α-MoSi₂, dilute-limit Te incorporation / DFT (r2SCAN) (remark: it replaces Si) / dissolution enthalpy under solute-saturated conditions: 3.04 eV / misfit volume ΔV: 10.0 Å³ per solute atom
Mo₂C in P3̄1m, dilute Zr-for-Mo substitution / DFT (r2SCAN) / dissolution enthalpy under solute-saturated conditions: 0.63 eV / misfit volume ΔV: 5.2 Å³ per solute atom
χ-Co₃W, dilute-limit Ge incorporation / DFT (r2SCAN) (remark: it replaces Co) / dissolution enthalpy under solute-saturated conditions: 0.36 eV / misfit volume ΔV: 3.5 Å³ per solute atom